Simulation summary

Calculations on TcBr3 in Pmmn with r2SCAN+rVV10 yield a vibrational entropy S_vib at T = 50 K of 27.2 J/(mol K), a vibrational entropy S_vib at T = 100 K of 64.8 J/(mol K), a vibrational entropy S_vib at T = 200 K of 120.8 J/(mol K), a vibrational entropy S_vib at T = 298 K of 158.0 J/(mol K), a vibrational entropy S_vib at T = 600 K of 226.0 J/(mol K) and a vibrational entropy S_vib at T = 1000 K of 276.4 J/(mol K).

With r2SCAN+rVV10, we obtain for C6H4MoN6O8Zn2 in I-42m a vibrational entropy S_vib at T = 50 K of 68 J/(mol K), a vibrational entropy S_vib at T = 100 K of 162 J/(mol K), a vibrational entropy S_vib at T = 200 K of 316 J/(mol K), a vibrational entropy S_vib at T = 298 K of 440 J/(mol K), a vibrational entropy S_vib at T = 600 K of 737 J/(mol K) and a vibrational entropy S_vib at T = 1000 K of 1015 J/(mol K).

Calculations on hexagonal barium bromide (BaBr2) with r2SCAN+rVV10 yield a vibrational entropy S_vib at T = 50 K of 30.0 J/(mol K), a vibrational entropy S_vib at T = 100 K of 68.7 J/(mol K), a vibrational entropy S_vib at T = 200 K of 116.7 J/(mol K), a vibrational entropy S_vib at T = 298 K of 145.8 J/(mol K), a vibrational entropy S_vib at T = 600 K of 197.7 J/(mol K) and a vibrational entropy S_vib at T = 1000 K of 235.8 J/(mol K). When BaBr2 (Pnma) is measured, the standard entropy is 146 J/(mol K) (298 K).

With DFT-r2SCAN, we obtain for post-perovskite calcium ruthenium trioxide (CaRuO3) a vibrational entropy S_vib at T = 50 K of 2.5 J/(mol K), a vibrational entropy S_vib at T = 100 K of 15.5 J/(mol K), a vibrational entropy S_vib at T = 200 K of 52.5 J/(mol K), a vibrational entropy S_vib at T = 298 K of 87.0 J/(mol K), a vibrational entropy S_vib at T = 600 K of 162.5 J/(mol K) and a vibrational entropy S_vib at T = 1000 K of 223.5 J/(mol K).

Calculations on Cr1 Mo1 O8 Sr4 in C2/m with r2SCAN+U yield a vibrational entropy S_vib at T = 50 K of 20 J/(mol K), a vibrational entropy S_vib at T = 100 K of 83 J/(mol K), a vibrational entropy S_vib at T = 200 K of 213 J/(mol K), a vibrational entropy S_vib at T = 298 K of 318 J/(mol K), a vibrational entropy S_vib at T = 600 K of 535 J/(mol K) and a vibrational entropy S_vib at T = 1000 K of 706 J/(mol K).

Calculations on Sr2Bi2O2Te3 in C2/m with r2SCAN+rVV10 yield a vibrational entropy S_vib at T = 50 K of 67.5 J/(mol K), a vibrational entropy S_vib at T = 100 K of 159.3 J/(mol K), a vibrational entropy S_vib at T = 200 K of 283.5 J/(mol K), a vibrational entropy S_vib at T = 298 K of 364.5 J/(mol K), a vibrational entropy S_vib at T = 600 K of 515.7 J/(mol K) and a vibrational entropy S_vib at T = 1000 K of 629.1 J/(mol K).

With DFT-r2SCAN, we obtain for As1 Sc2 Te1 in P6₃/mmc a vibrational entropy S_vib at T = 50 K of 10.4 J/(mol K), a vibrational entropy S_vib at T = 100 K of 40.8 J/(mol K), a vibrational entropy S_vib at T = 200 K of 93.6 J/(mol K), a vibrational entropy S_vib at T = 298 K of 130.0 J/(mol K), a vibrational entropy S_vib at T = 600 K of 197.6 J/(mol K) and a vibrational entropy S_vib at T = 1000 K of 248.0 J/(mol K).

Calculations on lead metaantimonate (PbSb2O6) in P-31m with DFT-r2SCAN yield a vibrational entropy S_vib at T = 50 K of 23.4 J/(mol K), a vibrational entropy S_vib at T = 100 K of 61.2 J/(mol K), a vibrational entropy S_vib at T = 200 K of 132.3 J/(mol K), a vibrational entropy S_vib at T = 298 K of 192.6 J/(mol K), a vibrational entropy S_vib at T = 600 K of 326.7 J/(mol K) and a vibrational entropy S_vib at T = 1000 K of 435.6 J/(mol K).

With DFT-r2SCAN, we obtain for Cu3TaTeSe2S in Cm a vibrational entropy S_vib at T = 50 K of 39.2 J/(mol K), a vibrational entropy S_vib at T = 100 K of 108.8 J/(mol K), a vibrational entropy S_vib at T = 200 K of 216.8 J/(mol K), a vibrational entropy S_vib at T = 298 K of 289.6 J/(mol K), a vibrational entropy S_vib at T = 600 K of 424.8 J/(mol K) and a vibrational entropy S_vib at T = 1000 K of 525.6 J/(mol K).

With r2SCAN+rVV10, we obtain for Ag1 In1 S1 Se1 in I2₁2₁2₁ a vibrational entropy S_vib at T = 50 K of 36.0 J/(mol K), a vibrational entropy S_vib at T = 100 K of 74.0 J/(mol K), a vibrational entropy S_vib at T = 200 K of 128.8 J/(mol K), a vibrational entropy S_vib at T = 298 K of 165.2 J/(mol K), a vibrational entropy S_vib at T = 600 K of 232.8 J/(mol K) and a vibrational entropy S_vib at T = 1000 K of 283.6 J/(mol K).

With r2SCAN+U, we obtain for Ca6Ni5O15 in P21 a vibrational entropy S_vib at T = 50 K of 21 J/(mol K), a vibrational entropy S_vib at T = 100 K of 96 J/(mol K), a vibrational entropy S_vib at T = 200 K of 291 J/(mol K), a vibrational entropy S_vib at T = 298 K of 468 J/(mol K), a vibrational entropy S_vib at T = 600 K of 858 J/(mol K) and a vibrational entropy S_vib at T = 1000 K of 1173 J/(mol K).

Calculations on Ca1 Ge1 Ir1 O6 in P-31c with DFT-r2SCAN yield a vibrational entropy S_vib at T = 50 K of 9.9 J/(mol K), a vibrational entropy S_vib at T = 100 K of 36.9 J/(mol K), a vibrational entropy S_vib at T = 200 K of 100.8 J/(mol K), a vibrational entropy S_vib at T = 298 K of 159.3 J/(mol K), a vibrational entropy S_vib at T = 600 K of 290.7 J/(mol K) and a vibrational entropy S_vib at T = 1000 K of 398.7 J/(mol K).

With DFT-r2SCAN, we obtain for Er1 O6 Rh1 Sr3 in R-3c a vibrational entropy S_vib at T = 50 K of 16 J/(mol K), a vibrational entropy S_vib at T = 100 K of 66 J/(mol K), a vibrational entropy S_vib at T = 200 K of 169 J/(mol K), a vibrational entropy S_vib at T = 298 K of 253 J/(mol K), a vibrational entropy S_vib at T = 600 K of 426 J/(mol K) and a vibrational entropy S_vib at T = 1000 K of 562 J/(mol K).

With DFT-r2SCAN, we obtain for niobium diphosphide (NbP2) in C2/m a vibrational entropy S_vib at T = 50 K of 1.8 J/(mol K), a vibrational entropy S_vib at T = 100 K of 11.7 J/(mol K), a vibrational entropy S_vib at T = 200 K of 39.6 J/(mol K), a vibrational entropy S_vib at T = 298 K of 63.3 J/(mol K), a vibrational entropy S_vib at T = 600 K of 111.3 J/(mol K) and a vibrational entropy S_vib at T = 1000 K of 148.5 J/(mol K).

Calculations on eta-carbide Mo₄Ni₂C with DFT-r2SCAN yield a vibrational entropy S_vib at T = 50 K of 9.8 J/(mol K), a vibrational entropy S_vib at T = 100 K of 49.0 J/(mol K), a vibrational entropy S_vib at T = 200 K of 126.0 J/(mol K), a vibrational entropy S_vib at T = 298 K of 182.7 J/(mol K), a vibrational entropy S_vib at T = 600 K of 295.4 J/(mol K) and a vibrational entropy S_vib at T = 1000 K of 382.2 J/(mol K).

With r2SCAN+rVV10, we obtain for tetragonal CsAuBr₃ perovskite a vibrational entropy S_vib at T = 50 K of 68.0 J/(mol K), a vibrational entropy S_vib at T = 100 K of 133.5 J/(mol K), a vibrational entropy S_vib at T = 200 K of 212.0 J/(mol K), a vibrational entropy S_vib at T = 298 K of 260.5 J/(mol K), a vibrational entropy S_vib at T = 600 K of 346.5 J/(mol K) and a vibrational entropy S_vib at T = 1000 K of 410.0 J/(mol K).

With DFT-r2SCAN, we obtain for Cu1 Mg1 P1 in Pnma a vibrational entropy S_vib at T = 50 K of 6.6 J/(mol K), a vibrational entropy S_vib at T = 100 K of 25.5 J/(mol K), a vibrational entropy S_vib at T = 200 K of 61.2 J/(mol K), a vibrational entropy S_vib at T = 298 K of 87.3 J/(mol K), a vibrational entropy S_vib at T = 600 K of 137.1 J/(mol K) and a vibrational entropy S_vib at T = 1000 K of 174.9 J/(mol K).

Calculations on Bi1 Cu1 Sr1 in P6₃/mmc with r2SCAN+rVV10 yield a vibrational entropy S_vib at T = 50 K of 24.0 J/(mol K), a vibrational entropy S_vib at T = 100 K of 60.0 J/(mol K), a vibrational entropy S_vib at T = 200 K of 106.8 J/(mol K), a vibrational entropy S_vib at T = 298 K of 135.6 J/(mol K), a vibrational entropy S_vib at T = 600 K of 187.2 J/(mol K) and a vibrational entropy S_vib at T = 1000 K of 225.3 J/(mol K).

Calculations on Cu6GeWS8 in P63mc with DFT-r2SCAN yield a vibrational entropy S_vib at T = 50 K of 51 J/(mol K), a vibrational entropy S_vib at T = 100 K of 157 J/(mol K), a vibrational entropy S_vib at T = 200 K of 342 J/(mol K), a vibrational entropy S_vib at T = 298 K of 478 J/(mol K), a vibrational entropy S_vib at T = 600 K of 742 J/(mol K) and a vibrational entropy S_vib at T = 1000 K of 942 J/(mol K).

Calculations on Fe1 In2 O6 Sc1 in R3 with r2SCAN+U yield a vibrational entropy S_vib at T = 50 K of 9 J/(mol K), a vibrational entropy S_vib at T = 100 K of 41 J/(mol K), a vibrational entropy S_vib at T = 200 K of 119 J/(mol K), a vibrational entropy S_vib at T = 298 K of 190 J/(mol K), a vibrational entropy S_vib at T = 600 K of 342 J/(mol K) and a vibrational entropy S_vib at T = 1000 K of 464 J/(mol K).

With DFT-r2SCAN, we obtain for LiRuF6 in R-3 a vibrational entropy S_vib at T = 50 K of 16.8 J/(mol K), a vibrational entropy S_vib at T = 100 K of 53.6 J/(mol K), a vibrational entropy S_vib at T = 200 K of 125.6 J/(mol K), a vibrational entropy S_vib at T = 298 K of 184.8 J/(mol K), a vibrational entropy S_vib at T = 600 K of 307.2 J/(mol K) and a vibrational entropy S_vib at T = 1000 K of 404.8 J/(mol K).

Calculations on inverse perovskite Tb₃InN with DFT-r2SCAN yield a vibrational entropy S_vib at T = 50 K of 25.5 J/(mol K), a vibrational entropy S_vib at T = 100 K of 73.0 J/(mol K), a vibrational entropy S_vib at T = 200 K of 140.0 J/(mol K), a vibrational entropy S_vib at T = 298 K of 185.0 J/(mol K), a vibrational entropy S_vib at T = 600 K of 268.5 J/(mol K) and a vibrational entropy S_vib at T = 1000 K of 331.5 J/(mol K).

With DFT-r2SCAN, we obtain for tantalum monoxide (TaO) in Pm-3m a vibrational entropy S_vib at T = 50 K of 3.0 J/(mol K), a vibrational entropy S_vib at T = 100 K of 13.0 J/(mol K), a vibrational entropy S_vib at T = 200 K of 31.6 J/(mol K), a vibrational entropy S_vib at T = 298 K of 46.4 J/(mol K), a vibrational entropy S_vib at T = 600 K of 77.4 J/(mol K) and a vibrational entropy S_vib at T = 1000 K of 101.8 J/(mol K).

Calculations on Cr1 Rh3 in Pm-3m with DFT-r2SCAN yield a vibrational entropy S_vib at T = 50 K of 6.0 J/(mol K), a vibrational entropy S_vib at T = 100 K of 33.2 J/(mol K), a vibrational entropy S_vib at T = 200 K of 84.8 J/(mol K), a vibrational entropy S_vib at T = 298 K of 121.2 J/(mol K), a vibrational entropy S_vib at T = 600 K of 188.4 J/(mol K) and a vibrational entropy S_vib at T = 1000 K of 238.8 J/(mol K).

With r2SCAN+rVV10, we obtain for As4 Sr3 in Fdd2 a vibrational entropy S_vib at T = 50 K of 37.1 J/(mol K), a vibrational entropy S_vib at T = 100 K of 109.2 J/(mol K), a vibrational entropy S_vib at T = 200 K of 212.1 J/(mol K), a vibrational entropy S_vib at T = 298 K of 278.6 J/(mol K), a vibrational entropy S_vib at T = 600 K of 398.3 J/(mol K) and a vibrational entropy S_vib at T = 1000 K of 487.2 J/(mol K).

With DFT-r2SCAN, we obtain for Ge1 Nb1 in P2₁3 a vibrational entropy S_vib at T = 50 K of 4.4 J/(mol K), a vibrational entropy S_vib at T = 100 K of 18.6 J/(mol K), a vibrational entropy S_vib at T = 200 K of 44.6 J/(mol K), a vibrational entropy S_vib at T = 298 K of 62.6 J/(mol K), a vibrational entropy S_vib at T = 600 K of 96.4 J/(mol K) and a vibrational entropy S_vib at T = 1000 K of 121.6 J/(mol K).

Calculations on HgZnS2 in Pna21 with DFT-r2SCAN yield a vibrational entropy S_vib at T = 50 K of 28.4 J/(mol K), a vibrational entropy S_vib at T = 100 K of 60.4 J/(mol K), a vibrational entropy S_vib at T = 200 K of 110.8 J/(mol K), a vibrational entropy S_vib at T = 298 K of 146.0 J/(mol K), a vibrational entropy S_vib at T = 600 K of 212.8 J/(mol K) and a vibrational entropy S_vib at T = 1000 K of 263.2 J/(mol K).

With r2SCAN+rVV10, we obtain for iodyl fluoride (IO2F) in P2₁2₁2₁ a vibrational entropy S_vib at T = 50 K of 10.0 J/(mol K), a vibrational entropy S_vib at T = 100 K of 30.0 J/(mol K), a vibrational entropy S_vib at T = 200 K of 67.2 J/(mol K), a vibrational entropy S_vib at T = 298 K of 96.0 J/(mol K), a vibrational entropy S_vib at T = 600 K of 156.8 J/(mol K) and a vibrational entropy S_vib at T = 1000 K of 205.6 J/(mol K).

Calculations on Pd1 Ta1 in P4/nmm with DFT-r2SCAN yield a vibrational entropy S_vib at T = 50 K of 7.4 J/(mol K), a vibrational entropy S_vib at T = 100 K of 26.2 J/(mol K), a vibrational entropy S_vib at T = 200 K of 55.0 J/(mol K), a vibrational entropy S_vib at T = 298 K of 73.8 J/(mol K), a vibrational entropy S_vib at T = 600 K of 108.0 J/(mol K) and a vibrational entropy S_vib at T = 1000 K of 133.4 J/(mol K).

With r2SCAN+rVV10, we obtain for Cl1 Er1 H2 O2 in P2₁/m a vibrational entropy S_vib at T = 50 K of 9.0 J/(mol K), a vibrational entropy S_vib at T = 100 K of 29.4 J/(mol K), a vibrational entropy S_vib at T = 200 K of 71.4 J/(mol K), a vibrational entropy S_vib at T = 298 K of 106.8 J/(mol K), a vibrational entropy S_vib at T = 600 K of 185.4 J/(mol K) and a vibrational entropy S_vib at T = 1000 K of 249.6 J/(mol K).

Calculations on mu-Mo₆Co₇ with DFT-r2SCAN yield a vibrational entropy S_vib at T = 50 K of 25 J/(mol K), a vibrational entropy S_vib at T = 100 K of 112 J/(mol K), a vibrational entropy S_vib at T = 200 K of 277 J/(mol K), a vibrational entropy S_vib at T = 298 K of 393 J/(mol K), a vibrational entropy S_vib at T = 600 K of 611 J/(mol K) and a vibrational entropy S_vib at T = 1000 K of 775 J/(mol K).

Calculations on O6 Pa2 Pb1 in P-3m1 with DFT-r2SCAN yield a vibrational entropy S_vib at T = 50 K of 26.1 J/(mol K), a vibrational entropy S_vib at T = 100 K of 72.9 J/(mol K), a vibrational entropy S_vib at T = 200 K of 159.3 J/(mol K), a vibrational entropy S_vib at T = 298 K of 228.6 J/(mol K), a vibrational entropy S_vib at T = 600 K of 369.0 J/(mol K) and a vibrational entropy S_vib at T = 1000 K of 480.6 J/(mol K).